DFT results

* hexagonal PdCaTe (#194): HSE06 calculated E$_g$ 0.23 eV
* tetragonal PbSiAs$_2$ (#122): PET-OMAD-S (machine-learned potential) V/N 24.6 A^3/atom
* orthorhombic RaCuCmS$_3$ (#63): r²SCAN+rVV10 heat of formation -1.89 eV per atom
* CsVN2 (Fd-3m): GGA-PBEsol heat of formation -0.86 eV per atom
* tetragonal ZnSrPF (#129), P on the F site: HSE06 transition level ε(0/+2) measured from the VBM 0.52 eV, transition level ε(0/+2) measured down from the CBM 1.19 eV
* orthorhombic MgSrGe (#62), H at an interstitial site: r²SCAN with HSE06 band edges transition level ε(-1/0) measured from the VBM 0.01 eV, transition level ε(-1/0) measured down from the CBM 0.38 eV
* tetragonal Zn$_4$Fe (#87): r²SCAN C11 163 GPa, C12 78.7 GPa, C13 84.9 GPa, C33 160 GPa, C44 65.2 GPa, C66 31.4 GPa
* Sr3Mn2O5Cl2 (I4/mmm): r²SCAN+U optical dielectric constant (real part, 633 nm) 0.77, ε$_2$ at 633 nm 3.0
* cubic NbN(100)/tetragonal K$_2$HgO$_2$(001) interface: r²SCAN+rVV10 with HSE06 band edges (remark: this method failed a lab check: a barrier's change between two metals on one substrate) Φ$_{Bn}$ 1.64 eV, Φ$_{Bp}$ 1.64 eV
* cubic SrF$_2$(110)/zinc-blende BeTe(110) junction: r²SCAN+rVV10 W$_{sep}$ 0.935 J m-2, smallest cross-interface atomic separation 1.56 angstrom, interface dipole (ID) -3.44 eV
* triclinic Sn$_2$GaRbF$_8$ (#2): r²SCAN+rVV10 EFG V$_{zz}$ (Rb) 7.20 ×10²¹ V/m², asymmetry parameter η of the Rb EFG tensor 0.37, magnitude of C$_Q$(Rb) 23.2 MHz, highest nuclear quadrupole resonance frequency of rubidium 11.9 MHz, EFG V$_{zz}$ (Ga) 2.52 ×10²¹ V/m², asymmetry parameter η of the Ga EFG tensor 0.78
* monoclinic RhZnF$_5$ (#15), substitutional O on the F site, Wyckoff position 4e at (0, 0.12, 0.25): HSE06 transition level ε(-1/0) measured from the VBM 2.14 eV, transition level ε(-1/0) measured down from the CBM 1.09 eV
* rhombohedral Sr$_3$Na$_6$P$_4$S$_{16}$ (#160): r²SCAN E$_{hull}$ 3 meV per atom, cohesive energy E$_c$ 3.73 eV per atom, crystal density 2.57 g cm⁻³
* AgZn2InSe4 (I-42m): r²SCAN lowest optical phonon frequency at Γ (imaginary shown as negative) 45.04 1/cm
* (001) tetragonal FeLaSi surface (#129), La-terminated, with Si beneath: r²SCAN directionally averaged tensile surface stress 0.9 N/m
* orthorhombic NbTa$_2$O$_7$F (#65): r²SCAN 2p orbital population per F atom (occupied states) 5.6, occupied F 2p band center relative to the valence band maximum -4.28 eV